Simulation summary

We ran DFT (r2SCAN) on Ta2V4Zn3N3 (C2/c) and found that its avg. Bader charge (Ta) is 1.16 e, its avg. Bader charge (V) is 1.14 e, its avg. Bader charge (Zn) is -0.56 e and its avg. Bader charge (N) is -1.74 e.
We ran DFT (r2SCAN) on MgAg5Zn4 (P4/mmm) and found that its avg. Bader charge (Mg) is 1.56 e, its avg. Bader charge (Ag) is -0.55 e and its avg. Bader charge (Zn) is 0.30 e.
When FrNiPdF5 (Imma) is calculated with r²SCAN+U, the avg. Bader charge (Fr) is 0.96 e, the avg. Bader charge (Ni) is 1.51 e, the avg. Bader charge (Pd) is 1.10 e and the avg. Bader charge (F) is -0.71 e.
When La2In3Sn (Pmm2) is calculated with DFT (r2SCAN), the avg. Bader charge (La) is 1.39 e, the avg. Bader charge (In) is -0.62 e and the avg. Bader charge (Sn) is -0.92 e.
We ran DFT (r2SCAN) on CaZn5Al7 (Imm2) and found that its avg. Bader charge (Ca) is 1.32 e, its avg. Bader charge (Zn) is -0.66 e and its avg. Bader charge (Al) is 0.28 e.
When K3Sc2PuS6 (C2/m) is calculated with DFT (r2SCAN), the avg. Bader charge (K) is 0.80 e, the avg. Bader charge (Sc) is 1.90 e, the avg. Bader charge (Pu) is 1.83 e and the avg. Bader charge (S) is -1.34 e.
We ran DFT (r2SCAN) on CaAl3(BO3)4 (R32) and found that its avg. Bader charge (Ca) is 1.64 e, its avg. Bader charge (Al) is 2.61 e, its avg. Bader charge (B) is 2.44 e and its avg. Bader charge (O) is -1.60 e.
We ran DFT (r2SCAN) on La2Au3Ga2 (Cmcm) and found that its avg. Bader charge (La) is 1.59 e, its avg. Bader charge (Au) is -1.17 e and its avg. Bader charge (Ga) is 0.16 e.